formula; symmetry; case; functional; result
ZrSi₂C₃; #156; -; DFT-r2SCAN; wavenumber of the lowest-lying optical phonon at the Brillouin zone centre (negative if imaginary) -52.09 1/cm
MgCu₂SiSeTe₃; #8; +2.25% biaxial strain in the (001) plane, other dimensions held; PET-MAD-S 1.6 (machine-learned potential); wavenumber of the lowest-lying optical phonon at the Brillouin zone centre (negative if imaginary) 59.12 1/cm
silver mercury gallium sulfide (AgHg₂GaS₄); #121; +2% biaxial strain in the (001) plane; DFT-HSE06; wavenumber of the lowest-lying optical phonon at the Brillouin zone centre (negative if imaginary) 28.60 1/cm
Ca₂N₂Cl; #15; -; PET-OMAD-S (machine-learned potential); wavenumber of the lowest-lying optical phonon at the Brillouin zone centre (negative if imaginary) 90.16 1/cm
KAlPH; P63mc; -; optPBE-vdW; wavenumber of the lowest-lying optical phonon at the Brillouin zone centre (negative if imaginary) 80.33 1/cm
Ta-W compound TaW₅; #65; -3.6% uniaxial strain along [001], other dimensions held; DFT-r2SCAN; wavenumber of the lowest-lying optical phonon at the Brillouin zone centre (negative if imaginary) 155.5 1/cm
Mg3HgS4; Cmmm; -; DFT-PBEsol; wavenumber of the lowest-lying optical phonon at the Brillouin zone centre (negative if imaginary) 48.37 1/cm
CuBO₂; #12; -; HSE12s; wavenumber of the lowest-lying optical phonon at the Brillouin zone centre (negative if imaginary) 107.7 1/cm
AgAlSiS₄; #82; +1% biaxial strain in the (001) plane; r2SCAN+D4; "wavenumber of the lowest-lying optical phonon at the Brillouin zone centre (negative if imaginary) 65.03 1/cm; mean electronic dielectric constant ε∞ 4.983; orientationally averaged refractive index in the long-wavelength limit 2.232; extraordinary minus ordinary refractive index -0.027"
Ge₂BiSbSe₅; #160; -; rVV10; wavenumber of the lowest-lying optical phonon at the Brillouin zone centre (negative if imaginary) 24.10 1/cm
Pt-Ag-Cu compound Pt₃Ag₂Cu; #164; -2% uniaxial strain along [11-20]; DFT-PBEsol; wavenumber of the lowest-lying optical phonon at the Brillouin zone centre (negative if imaginary) 32.89 1/cm
Ti-Ir-Cd-Al compound TiIrCdAl; #216; -; DFT-r2SCAN; wavenumber of the lowest-lying optical phonon at the Brillouin zone centre (negative if imaginary) 103.8 1/cm
GeN₃Cl; #11; -; DFT-PBEsol; "wavenumber of the lowest-lying optical phonon at the Brillouin zone centre (negative if imaginary) 37.17 1/cm; mean electronic dielectric constant ε∞ 4.458; orientationally averaged refractive index in the long-wavelength limit 2.111"
strontium oxide (SrO₂); #63; -; DFT-r2SCAN; "wavenumber of the lowest-lying optical phonon at the Brillouin zone centre (negative if imaginary) 94.07 1/cm; mean electronic dielectric constant ε∞ 2.664; orientationally averaged refractive index in the long-wavelength limit 1.632"
magnesium cadmium zinc oxide (Mg₂CdZnO₄); #47; -; vdW-DF-cx; wavenumber of the lowest-lying optical phonon at the Brillouin zone centre (negative if imaginary) 123.8 1/cm
Sn2HfS3Se3; P3m1; -; r2SCAN+D3(BJ); wavenumber of the lowest-lying optical phonon at the Brillouin zone centre (negative if imaginary) 18.13 1/cm
1T-TaSe₂; -; -; rVV10; wavenumber of the lowest-lying optical phonon at the Brillouin zone centre (negative if imaginary) 138.7 1/cm
C11b Cr₂Al; #139; +1.6% biaxial strain in the (110) plane, other dimensions held; MACE-MPA-0 (machine-learned potential); wavenumber of the lowest-lying optical phonon at the Brillouin zone centre (negative if imaginary) 164.1 1/cm
CdPbF6; R-3; -; DFT (LDA); wavenumber of the lowest-lying optical phonon at the Brillouin zone centre (negative if imaginary) 57.11 1/cm
Ta-Pt compound TaPt₈; #139; +1.6% uniaxial strain along [100], other dimensions held; PET-OMat-S (machine-learned potential); wavenumber of the lowest-lying optical phonon at the Brillouin zone centre (negative if imaginary) 82.16 1/cm
lead zirconium oxide (Pb₄Zr₃O₁₀); #139; on the lattice of Ba4Zr3O10; HISS; wavenumber of the lowest-lying optical phonon at the Brillouin zone centre (negative if imaginary) -134.9 1/cm
B₅N₃PAs; #44; -; DFT-PBEsol; "wavenumber of the lowest-lying optical phonon at the Brillouin zone centre (negative if imaginary) 157.7 1/cm; direction-averaged lattice contribution to the thermal conductivity at 300 K 87.90 W m⁻¹ K⁻¹; mean κ_lat of the monoisotopic crystal at T = 300 K 92.46 W m⁻¹ K⁻¹"
Cd₂Zn₂S₃Se; #156; -; DFT-PBEsol; wavenumber of the lowest-lying optical phonon at the Brillouin zone centre (negative if imaginary) 34.81 1/cm
strontium zirconium oxide (Sr₂Zr₃O₈); #12; -; MACE-MPA-0+D3(BJ) (machine-learned potential); wavenumber of the lowest-lying optical phonon at the Brillouin zone centre (negative if imaginary) 87.41 1/cm